[r²SCAN] monoclinic ordered SrSn0.5Si0.5N2 [P2_1, No. 4]: volume = 14.9 Å3/atom
[r²SCAN] La2CuScSe5 [Cmc21]: E above hull = 0.0 meV per atom, cohesive energy = 5.05 eV/atom, density = 6.01 g/cm^3
[HSE] orthorhombic Ga2O3 [Cmc2_1, No. 36]: computed minimum vertical gap between the valence and conduction bands = 4.35 eV, bandgap calculated with spin–orbit coupling (SOC) = 4.35 eV [observed: Ga2O3 (β, C2/m): smallest direct gap 4.9 eV (ARPES), band gap 4.85 eV (approximate)]
[HSE] monoclinic ordered Sr0.2Ca0.8Se (101) surface [C2/m, No. 12], outermost layer SrCa4Se5, subsurface SrCa4Se5, from the bulk band edges: E_vac − E_VBM = 5.15 eV
[HSE12s] SnMoS4, 2D sheet (remark: doubtful: the gap is so narrow that the bands may be crossed or inverted): computed energy band gap = 0.12 eV
[HSEsol] orthorhombic Cu5Ga [Cmmm, No. 65]: volume = 11.9 Å3/atom
[r²SCAN] SrPdNiGa5 [Imm2], (010) surface, 10.7 Å film: density of electronic states g(E) within roughly 0.2 eV on either side of the Fermi level = 0.463 states/eV per atom
[HSE06 + spin-orbit coupling] orthorhombic ordered CdTe0.25Se0.75 [Pmm2, No. 25], hole carriers: S at carrier concentration 1e+18 cm⁻³ and T = 300 K = 443 μV K⁻¹, S at carrier concentration 1e+19 cm⁻³ and T = 300 K = 257 μV K⁻¹, S at carrier concentration 1e+20 cm⁻³ and T = 300 K = 117 μV K⁻¹, S at carrier concentration 1e+21 cm⁻³ and T = 300 K = 26 μV K⁻¹
[r²SCAN] Sc3Ni3Si [C2/m]: imaginary dielectric function ε2 (interband only) at 3 eV = 12, imaginary dielectric function ε2 (interband only) at 5 eV = 6.3
[HSE] orthorhombic PrPS [Pnma, No. 62] (remark: 4f levels left out): computed energy band gap = 0.72 eV
[r²SCAN] orthorhombic Ga3PSe3 [Pmn2_1, No. 31]: shear modulus = 28.7 GPa, Young's modulus = 71.0 GPa, Poisson ratio (ν) = 0.24, density = 4.77 g/cm^3, incompressibility K = 44.9 GPa, Ranganathan–Ostoja-Starzewski anisotropy index = 1.0
[PBEsol+DMFT] orthorhombic MnNi5Ga6 [Immm, No. 71], biaxial ε∥ = +2%, (001) plane (remark: not the ground state): largest lasting magnetic moment of any d shell in the paramagnetic regime = 2.137 μ_B, largest instantaneous d-shell magnetic moment = 2.698 μ_B
[r²SCAN] rhombohedral Tm3MgIr4 [R-3m, No. 166] (remark: 4f moments left out): net spin moment = 0.00 μ_B/atom
[r2SCAN shifted to the HSE06 gap] orthorhombic CsCdPdF6 [Imma, No. 74]: refractive index along the a axis at 589 nm = 1.64, index of refraction along b at a wavelength of 589 nm = 2.63, refractive index n in the crystallographic c direction at λ = 589 nm = 1.66
[r²SCAN] rhombohedral PrPaC2 (10-14) surface [R-3m, No. 166] (remark: on (10−14), next to C, Pa and Pr): dissociative adsorption barrier of gas-phase N2 (r2SCAN) = 0.40 eV, final-state energy for N2 dissociation onto adjacent sites (r2SCAN) = -2.28 eV
[r²SCAN] trigonal CaZn5S4Se2 [P3m1, No. 156]: hole eff. mass (directional harmonic avg.) = 0.699 mₑ